{"compound": "Na2HgPb", "space_group": "F-43m", "method": "DFT-LDA", "total spin moment [μB/formula unit]": 0.00}
{"compound": "rhombohedral Ti2NiCoO6", "space_group": "R3, No. 146", "method": "PBE+U", "net magnetic moment [μB/formula unit]": 0.00}
{"compound": "cubic Cu3CaSi4O12", "space_group": "Im-3, No. 204", "method": "DFT-LDA", "total magnetic moment per formula unit [μB]": 3.0}
{"compound": "monoclinic Cr3KS5", "space_group": "C2/m, No. 12", "method": "r2SCAN+rVV10", "magnetic moment [μB/formula unit]": 0.00}
{"compound": "triclinic MoVO4F2", "space_group": "P-1, No. 2", "method": "r2SCAN+rVV10", "total spin moment [μB per formula unit]": 0.00}
{"compound": "tetragonal CsO2", "space_group": "I4/mmm", "method": "PBE0", "remark": "in its own antiferromagnetic order", "magnetic moment per formula unit [μB]": 0.00}
{"compound": "hexagonal MnCa3N3", "space_group": "P63/m, No. 176", "method": "r²SCAN", "net moment per formula unit [μB]": 0.00}
{"compound": "tetragonal SnZnCu2O4", "space_group": "I-42m, No. 121", "method": "r2SCAN+rVV10", "total magnetic moment per formula unit [μB]": 0.00}
{"compound": "orthorhombic CaLaO4B", "space_group": "Pnma, No. 62", "method": "r²SCAN", "total magnetic moment [μB per formula unit]": 0.00}
{"compound": "orthorhombic Cu2NaAsS4", "space_group": "Pmn21, No. 31", "method": "r²SCAN", "magnetic moment [μB per formula unit]": 0.00}
{"compound": "Fe2Co5Pt3", "space_group": "P3m1", "method": "GGA-PBE", "remark": "another spin order may be lower", "total magnetic moment [μB/formula unit]": 14.50}
{"compound": "orthorhombic yttrium nickelate perovskite", "method": "r²SCAN", "magnetic moment [μB/formula unit]": 1.0}